Computed values

| Compound | Space group | Case | lab value | Functional | Remark | Result |
|---|---|---|---|---|---|---|
| CoMg2H5 | I4mm, no. 107 | spin-restricted | CoMg2H5 (P4/nmm): density 2.882 g/cm³ | DFT-r2SCAN | - | density 2.92 g/cm3; cohesive energy 2.77 eV/atom |
| GaInBN3 | Imm2, no. 44 | - | - | DFT-PBEsol | - | conduction-band effective mass 0.18 m_e |
| NbFeSe4 | Cm, no. 8 | two-dimensional (2D) nanosheet, N = 2 layers | - | DFT (LDA) | doubtful: it includes the strain energy of another functional's geometry | cleaving energy 0.22 J/m2 |
| LaCu3Se3 | R-3 | - | - | r2SCANh | - | net magnetic moment μ 0.00 μB/atom |